DFT results

RhLi3H4 (No. 63) by r2SCAN → band gap pressure coefficient -18.2 meV/GPa, calculated hydrostatic deformation potential of the gap (dE_g/dlnV) 0.76 eV, calculated volume deformation potential of the minimum direct band gap 0.53 eV, bulk modulus under hydrostatic loading 41.7 GPa
defect chalcopyrite In2HgSe4 by r²SCAN+rVV10 → band gap pressure coefficient -6.7 meV/GPa, calculated hydrostatic deformation potential of the gap (dE_g/dlnV) 0.23 eV, calculated volume deformation potential of the minimum direct band gap 0.23 eV, bulk modulus under hydrostatic loading 33.8 GPa
CuZn3InS5 (P1) by r2SCAN → band gap pressure coefficient 57.8 meV/GPa, calculated hydrostatic deformation potential of the gap (dE_g/dlnV) -4.38 eV, calculated volume deformation potential of the minimum direct band gap -4.38 eV, bulk modulus under hydrostatic loading 75.8 GPa
C6H8CuIN2 (No. 14) by r²SCAN+rVV10 → band gap pressure coefficient -71.8 meV/GPa, calculated hydrostatic deformation potential of the gap (dE_g/dlnV) 1.19 eV, calculated volume deformation potential of the minimum direct band gap 0.87 eV, bulk modulus under hydrostatic loading 16.6 GPa
GeSi15 (No. 2) by r2SCAN → band gap pressure coefficient -17.5 meV/GPa, calculated hydrostatic deformation potential of the gap (dE_g/dlnV) 1.67 eV, bulk modulus under hydrostatic loading 95.5 GPa
Bi4Ba6O (No. 128) by r²SCAN+rVV10 → band gap pressure coefficient -23.9 meV/GPa, calculated hydrostatic deformation potential of the gap (dE_g/dlnV) 0.68 eV, calculated volume deformation potential of the minimum direct band gap 0.66 eV, logarithmic derivative of the magnetic moment with respect to volume 0.58, bulk modulus under hydrostatic loading 28.6 GPa
AlSiTe3 (P-31m) by r²SCAN+rVV10 → band gap pressure coefficient -70.4 meV/GPa, calculated hydrostatic deformation potential of the gap (dE_g/dlnV) 1.65 eV, calculated volume deformation potential of the minimum direct band gap 0.44 eV, bulk modulus under hydrostatic loading 23.4 GPa
PtCoLa2O6 (No. 148) by r²SCAN+U → band gap pressure coefficient 4.7 meV/GPa, calculated hydrostatic deformation potential of the gap (dE_g/dlnV) -0.80 eV, calculated volume deformation potential of the minimum direct band gap -2.85 eV, logarithmic derivative of the magnetic moment with respect to volume 0.09, bulk modulus under hydrostatic loading 170 GPa
ZnYF5 (No. 15) by r2SCAN → band gap pressure coefficient 7.9 meV/GPa, calculated hydrostatic deformation potential of the gap (dE_g/dlnV) -0.76 eV, calculated volume deformation potential of the minimum direct band gap -0.77 eV, bulk modulus under hydrostatic loading 96.2 GPa
TiMnSr2O6 (No. 225) by r²SCAN+U → band gap pressure coefficient 35.4 meV/GPa, calculated hydrostatic deformation potential of the gap (dE_g/dlnV) -6.70 eV, calculated volume deformation potential of the minimum direct band gap -6.70 eV, logarithmic derivative of the magnetic moment with respect to volume 0.48, bulk modulus under hydrostatic loading 189 GPa
PtNiSc2Sb2 (No. 6) by r2SCAN → band gap pressure coefficient 1.1 meV/GPa, calculated hydrostatic deformation potential of the gap (dE_g/dlnV) -0.13 eV, calculated volume deformation potential of the minimum direct band gap -0.39 eV, bulk modulus under hydrostatic loading 117 GPa
Zn3CdSe4 (No. 215) by r2SCAN → band gap pressure coefficient 59.7 meV/GPa, calculated hydrostatic deformation potential of the gap (dE_g/dlnV) -3.66 eV, calculated volume deformation potential of the minimum direct band gap -3.66 eV, bulk modulus under hydrostatic loading 61.3 GPa
ZnAgF3 (No. 167) by r2SCAN → band gap pressure coefficient 11.0 meV/GPa, calculated hydrostatic deformation potential of the gap (dE_g/dlnV) -1.08 eV, calculated volume deformation potential of the minimum direct band gap -0.84 eV, bulk modulus under hydrostatic loading 98.3 GPa
Ba2VF8 (C2/m) by r²SCAN+U → band gap pressure coefficient -7.8 meV/GPa, calculated hydrostatic deformation potential of the gap (dE_g/dlnV) 0.33 eV, calculated volume deformation potential of the minimum direct band gap 0.33 eV, logarithmic derivative of the magnetic moment with respect to volume 0.02, bulk modulus under hydrostatic loading 43.0 GPa
Na2BSO4F3 (No. 2) by r2SCAN → band gap pressure coefficient 145 meV/GPa, calculated hydrostatic deformation potential of the gap (dE_g/dlnV) -3.92 eV, calculated volume deformation potential of the minimum direct band gap -4.50 eV, bulk modulus under hydrostatic loading 27.1 GPa
C8H2Mn2O6 (No. 148) by r²SCAN+rVV10 → band gap pressure coefficient -190 meV/GPa, calculated hydrostatic deformation potential of the gap (dE_g/dlnV) 4.17 eV, calculated volume deformation potential of the minimum direct band gap 4.17 eV, logarithmic derivative of the magnetic moment with respect to volume 0.02, bulk modulus under hydrostatic loading 21.9 GPa
ZrTl4S4 (No. 2) by r²SCAN+rVV10 → band gap pressure coefficient -25.5 meV/GPa, calculated hydrostatic deformation potential of the gap (dE_g/dlnV) 0.71 eV, calculated volume deformation potential of the minimum direct band gap 2.02 eV, bulk modulus under hydrostatic loading 28.0 GPa